{"formula": "CuAuSn", "sg": "I4/mmm, No. 139", "xc": "DFT (LDA)", "density of states within about 0.2 eV of the Fermi energy [states/eV per atom]": 0.285}
{"formula": "In2AlAs3", "sg": "Cm", "case": "on the lattice of In2AlSb3", "xc": "optPBE-vdW", "density of states within about 0.2 eV of the Fermi energy [states/eV per atom]": 0.462}
{"formula": "LaAuGa6", "sg": "P4/mmm, No. 123", "case": "-1% (100) biaxial strain", "xc": "DFT-HSE06", "density of states within about 0.2 eV of the Fermi energy [states/eV per atom]": 0.189, "energy difference ΔE with respect to the unstrained lattice [meV atom⁻¹]": 1.533, "mean biaxial stress (tension positive) [GPa]": -1.430}
{"formula": "HfMnCoRh", "sg": "F-43m, No. 216", "case": "uniaxial ε_[001] = +1%, ε_⊥ = 0", "xc": "DFT-r2SCAN", "density of states within about 0.2 eV of the Fermi energy [states/eV per atom]": 0.315, "Fermi velocity averaged over the Fermi surface [10⁵ m/s]": 4.806, "spin polarization near the Fermi level [%]": 66.69, "max. atomic spin moment m_s [μB]": 3.859, "energy difference ΔE with respect to the unstrained lattice [meV atom⁻¹]": 0.950, "uniaxial stress (tension positive) [GPa]": 2.161}
{"formula": "Hf4Mo", "sg": "Fmmm, No. 69", "xc": "DFT-HSE06", "density of states within about 0.2 eV of the Fermi energy [states/eV per atom]": 1.125, "total energy with respect to the R-3m structure [meV atom⁻¹]": 148.6}
{"formula": "ZrTi3Co2Pb2", "sg": "Pm", "xc": "optB88-vdW", "density of states within about 0.2 eV of the Fermi energy [states/eV per atom]": 0.882}
{"formula": "hcp Ir", "xc": "HSEsol", "density of states within about 0.2 eV of the Fermi energy [states/eV per atom]": 0.917}
{"formula": "CoPt7", "sg": "Fm-3m, No. 225", "case": "+2% (001) biaxial strain", "xc": "MS0", "remark": "doubtful", "density of states within about 0.2 eV of the Fermi energy [states/eV per atom]": 1.391}
{"formula": "MnFe3PdPt5", "sg": "Pmm2, No. 25", "xc": "BEEF-vdW", "remark": "not the ground state", "density of states within about 0.2 eV of the Fermi energy [states/eV per atom]": 0.769, "spin polarization near the Fermi level [%]": -43.12, "max. atomic spin moment m_s [μB]": 3.805}
{"formula": "AgAlOSe", "sg": "P4/nmm, No. 129", "xc": "LDA+U", "density of states within about 0.2 eV of the Fermi energy [states/eV per atom]": 0.196}
{"formula": "HfZrCo4", "sg": "F-43m", "xc": "DFT (LDA)", "density of states within about 0.2 eV of the Fermi energy [states/eV per atom]": 1.216}
{"formula": "ZrMoN", "sg": "P4/nmm, No. 129", "case": "+0.5% strain applied along the [110] axis", "xc": "TM", "density of states within about 0.2 eV of the Fermi energy [states/eV per atom]": 0.426}